DFT results

Within r2SCAN meta-GGA, Mg2NbN3 in Ccc2 is found to have a net magnetic moment of 0.00 μB per formula unit.

Bi2MnTi4 in #140 was studied in r2SCAN meta-GGA, where its net magnetic moment equals 0.97 μB per formula unit.